Computed values

* L11 PdPt: DFT-r2SCAN Pd-4d N(EF) per eV per Pd atom 1.76, Pt-5d N(EF) per eV per Pt atom 1.72
* BaTbMn2O6 (#14): r2SCAN+U Ba-5d N(EF) per eV per Ba atom 0.003, Tb-5d N(EF) per eV per Tb atom 0.010, Mn-3d N(EF) per eV per Mn atom 0.32, O-2p N(EF) per eV per O atom 0.076